DFT results

At the r²SCAN level, tetragonal NdRh2Si2 (neodymium rhodium silicide) (space group I4/mmm, tetragonal) shows a bulk modulus K of 151 GPa. According to r2SCAN+U, triclinic Cs12Ba6MnMo11O48 (space group P1, triclinic) has a bulk modulus K of 33 GPa. According to GGA-PBEsol, RhPt2Zn (space group I-4m2) has a bulk modulus K of 242 GPa. At the r²SCAN level, hexagonal Sc-Ni-In compound Sc3Ni2In4 (space group P-6, hexagonal) shows a bulk modulus K of 92 GPa. At the GGA-PBEsol level, orthorhombic Ta3CdN (tantalum cadmium nitride) (space group Cmcm, orthorhombic) shows a bulk modulus K of 205 GPa. At the r²SCAN level, monoclinic V4CSe5 (space group C2/m, monoclinic) shows a bulk modulus K of 35 GPa. According to r²SCAN, orthorhombic CaB4O7 (calcium tetraborate) (space group Cmcm, orthorhombic) has a bulk modulus K of 197 GPa. At the r²SCAN level, tetragonal Ca-Y-Zn compound Ca2YZn (space group P4mm, tetragonal) shows a bulk modulus K of 30 GPa. According to r²SCAN, rhombohedral Sc8CS4 (space group R-3m, rhombohedral) has a bulk modulus K of 86 GPa. According to r²SCAN, SrCa3O4 (space group R-3m) has a bulk modulus K of 110 GPa. At the r2SCAN+rVV10 level, tetragonal Mg6SbAsN2 (space group P4/mmm, tetragonal) shows a bulk modulus K of 92 GPa. At the SevenNet-0 (machine-learned potential) level, tetragonal Nb-Mo-Pt compound NbMo5Pt2 (space group P-4m2, tetragonal) shows a bulk modulus K of 244 GPa.